Computed values

Within r²SCAN shifted to the HSE06 gap, PuAgCa$_2$O$_6$ (space group #12) is found to have a refractive index at 589 nm at 43° to the c axis of 2.14, a 589 nm refractive index along an indicatrix axis inclined at 43° to b of 2.35 and a n(589 nm) for E ⊥ bc of 2.35.
Na4RaSb2 (space group R-3m) was studied in r²SCAN+rVV10 shifted to the HSE06 gap, where its refractive index perpendicular to the c axis at 589 nm equals 4.08 and its refractive index for 589 nm light polarised parallel to the c-axis equals 4.19.
AuCd$_2$Na$_3$O$_6$ (space group #12) was studied in r²SCAN shifted to the HSE06 gap, where its refractive index n for 589 nm light polarised normal to (001) equals 2.18, its refractive index n$_a$ at 589 nm equals 2.33 and its RI at 589 nm (along b) equals 2.35.
InGaIrO6 (space group P-31c) was studied in r²SCAN shifted to the HSE06 gap, where its refractive index perpendicular to the c axis at 589 nm equals 4.22 and its refractive index for 589 nm light polarised parallel to the c-axis equals 3.84.
Within r²SCAN+rVV10 shifted to the HSE06 gap, Sb2OS2 (space group P4/nmm) is found to have a refractive index perpendicular to the c axis at 589 nm of 2.80 and a refractive index for 589 nm light polarised parallel to the c-axis of 3.47. Measurements on Sb2OS2 (kermesite, P-1) find a refractive index of 2.75 (at 589 nm, anisotropic crystal).
Within r²SCAN+rVV10 shifted to the HSE06 gap, SnSr$_2$S$_4$ (space group #65) is found to have a refractive index n$_a$ at 589 nm of 2.35, a RI at 589 nm (along b) of 2.40 and a refractive index for 589 nm light polarised parallel to the c-axis of 2.41.
Pb2TeI2 (space group P-3m1) was studied in r²SCAN+rVV10 shifted to the HSE06 gap, where its refractive index perpendicular to the c axis at 589 nm equals 3.70 and its refractive index for 589 nm light polarised parallel to the c-axis equals 3.53.
NaAgPdF6 (space group P-31c) was studied in r²SCAN shifted to the HSE06 gap, where its refractive index perpendicular to the c axis at 589 nm equals 2.73 and its refractive index for 589 nm light polarised parallel to the c-axis equals 2.88.